Calculated properties

According to PBEsol+U+SOC, GdPd2In in Fm-3m (remark: other calculations of this phase find no net moment) has a total magnetic moment per formula unit of 7.21 μB.
According to PBEsol, Al2Cu3Pd4 in I4/mmm has a net magnetic moment per formula unit of 0.00 μB.
According to r2SCAN, FrCrSe2 in R-3m (remark: another spin order may be lower) has a magnetic moment of 3.0 μB per formula unit.
According to PBEsol, GaLa3C in Pnma has a net magnetic moment of 0.00 μB/formula unit.
According to PW91, Fe3TlTe3 in P63/m has a net magnetic moment per formula unit of 6.15 μB.
At the N12-SX level, GaAu2Mn in Fm-3m (remark: another spin order may be lower) shows a total magnetic moment of 4.23 μB/formula unit.
At the r2SCAN level, MnCsTe2 in I-4m2 shows a total spin moment per formula unit of 4.0 μB.
At the r2SCAN level, InCuPt2 in I4/mmm shows a magnetic moment of 0.00 μB/formula unit.
At the PBEsol level, Co2NbW6Ta3 in Immm (remark: another spin order may be lower) shows a total spin moment per formula unit of 0.82 μB.
At the r2SCAN level, FeThNaH5 in Imm2 shows a magnetic moment of 0.00 μB per formula unit.
At the r2SCAN level, V4SrRaN8 in P-31m shows a magnetic moment of 0.00 μB/formula unit.
According to PBEsol, AlCuRuPt in P4_2/mmc has a magnetic moment per formula unit of 0.46 μB.
According to r2SCAN, VNbSc2C4 in Pmmn has a magnetic moment of 0.00 μB/formula unit.
According to WC, CrO in P4_2/mmc (remark: not the ground state) has a net moment per formula unit of 3.24 μB.
At the r2SCAN level, Pd2Ni in Immm shows a net moment of 1.60 μB/formula unit.
At the r2SCAN+rVV10 level, Pb7SiTe8 in Fm-3m shows a total magnetic moment per formula unit of 0.00 μB.
At the r2SCAN+rVV10 level, La10Bi3Sb3 in P-62m shows a total spin moment of 3.18 μB per formula unit.
According to r2SCAN, MoO3 in P6_3/m has a magnetic moment of 0.00 μB/formula unit.
At the PBE level, NaLiMn2O4 in P2 shows a magnetic moment of 0.00 μB/formula unit.
At the PBE+U level, VTl2LiF6 in C2/c shows a magnetic moment of 0.00 μB per formula unit.
At the HSEsol level, MgAg7BeIn23As16Se16 in P1 shows a net magnetic moment of 0.00 μB per formula unit.
According to PBEsol, Pb2RuBiO6 in Fm-3m (remark: another spin order may be lower) has a net moment of 2.91 μB/formula unit.
According to vdW-DF-cx, IrHgCl6 in C2 has a total spin moment of 0.00 μB per formula unit.
At the r2SCAN+rVV10 level, CrBiTe2 in R-3m shows a net magnetic moment of 0.00 μB/formula unit.